Calculated properties

Task: estimate the r2SCAN+rVV10, harmonic, at constant volume result for In4Pb3O12 in P-1, #2.
Answer: molar heat capacity at constant volume at 298 K (harmonic, r²SCAN) 380 J/(mol K)

Task: estimate the PBEsol+DMFT result for Ru2Hf2C3 in C2/m (+0.75% uniaxial strain along [001]).
Answer: Sommerfeld constant 9.597 mJ/(mol K²)

Task: estimate the r2SCAN meta-GGA result for Y3PSe2 in Immm.
Answer: hull distance 3 meV atom⁻¹, crystal binding energy relative to isolated atoms 5.51 eV per atom, density of states at the Fermi energy 0.36 per eV per atom, bare electronic specific heat coefficient γ 5.10 mJ/(mol K²) and density ρ 5.34 g/cm³

Task: estimate the r2SCAN meta-GGA result for ZnCu2O3 in Pmmn, #59.
Answer: isochoric molar heat capacity at 50 K 22.2 J/(mol K), isochoric molar heat capacity at 100 K 55.8 J/(mol K), isochoric molar heat capacity at 200 K 100.8 J/(mol K), isochoric molar heat capacity at 298 K 122.4 J/(mol K), isochoric molar heat capacity at 600 K 141.6 J/(mol K) and isochoric molar heat capacity at 1000 K 147.0 J/(mol K)